Computed values

evGW0@r2SCAN run on Nb2GeO6 [C2/c] finished: calculated bandgap energy = 3.41 eV